{"formula": "NbPt", "sg": "P4/mmm", "xc": "RPA@PBEsol", "remark": "doubtful: it includes the strain energy of another functional's geometry", "formation energy [eV/atom]": -0.70}
{"formula": "SrCu₂Ga₃", "sg": "P6/mmm", "xc": "PET-OMat-S (machine-learned potential)", "formation energy [eV/atom]": -0.27}
{"formula": "Li₂Zr₂Pt₂GaAl", "sg": "P4̄m2", "xc": "r2SCAN meta-GGA", "formation energy [eV/atom]": -0.94}
{"formula": "Li₃CeSc₂Te₆", "sg": "C2/m", "xc": "r2SCAN+rVV10", "formation energy [eV/atom]": -1.41}
{"formula": "LaNi₃Ag₂", "sg": "Cmmm", "xc": "r2SCAN meta-GGA", "formation energy [eV/atom]": -0.12}
{"formula": "Rh₅InAl₄", "sg": "P4/mmm", "xc": "PET-OMAD-S (machine-learned potential)", "formation energy [eV/atom]": -0.96}
{"formula": "MgZn₃S₄", "sg": "P4̄m2", "xc": "WC", "remark": "doubtful: it includes the strain energy of another functional's geometry", "formation energy [eV/atom]": -0.97}
{"formula": "CsCl-type LuIr", "xc": "PBE+D3", "formation energy [eV/atom]": -0.90, "experiment": "formation enthalpy -171 kJ/mol (298 K, high temperature calorimetry)"}
{"formula": "La₂TiNbO₃N₃", "sg": "R3", "xc": "r2SCAN meta-GGA", "formation energy [eV/atom]": -2.55}
{"formula": "Pr₂Au₅Zn₅", "sg": "Pmmm", "xc": "r2SCAN+rVV10", "formation energy [eV/atom]": -0.53}
{"formula": "Ce₆MnSi₂S₁₄", "sg": "P3", "xc": "r2SCAN meta-GGA", "formation energy [eV/atom]": -1.93}
{"formula": "ZrTiOSe", "sg": "P-6m2", "xc": "MACE-MPA-0 (machine-learned potential)", "formation energy [eV/atom]": -1.73}
{"formula": "MnFe₂Ni₂", "sg": "R3̄m", "xc": "r2SCAN meta-GGA", "formation energy [eV/atom]": 0.00}
{"formula": "Pd₅CuSn₂", "sg": "Pbam", "xc": "r2SCAN meta-GGA", "formation energy [eV/atom]": -0.43}
{"formula": "Pb₂Zn₂BiSbF₂", "sg": "P4mm", "xc": "r2SCAN meta-GGA", "formation energy [eV/atom]": -0.90}
{"formula": "WMoS₃Se", "sg": "Pmc2₁", "xc": "DFT-LDA", "remark": "doubtful: it includes the strain energy of another functional's geometry", "formation energy [eV/atom]": -0.96}
{"formula": "W₃TiSe₄Te₄", "sg": "Pmm2", "xc": "rev-vdW-DF2", "remark": "doubtful: it includes the strain energy of another functional's geometry", "formation energy [eV/atom]": -0.36}
{"formula": "Cu₂Sn₃SiN₄", "sg": "Pm", "xc": "r2SCAN+rVV10", "formation energy [eV/atom]": -0.16}
{"formula": "CaAgP", "sg": "Pnma", "xc": "r2SCAN meta-GGA", "formation energy [eV/atom]": -0.86}
{"formula": "Sn₂F", "sg": "Cmmm", "case": "spin-unpolarized", "xc": "r2SCAN+rVV10", "formation energy [eV/atom]": -1.11}
{"formula": "Sr₃PbSe₄", "sg": "P4/mmm", "xc": "RPA@r2SCAN", "formation energy [eV/atom]": -1.93}
{"formula": "RbTlVI₆", "sg": "P312", "xc": "r2SCAN+U+rVV10", "formation energy [eV/atom]": -0.75}
{"formula": "YRu₃P₄", "sg": "P1̄", "xc": "r2SCAN+rVV10", "formation energy [eV/atom]": -0.91}
{"formula": "Li₄IrO₄", "sg": "I4/m", "xc": "HSE06 hybrid DFT", "remark": "not the ground state", "formation energy [eV/atom]": -1.58}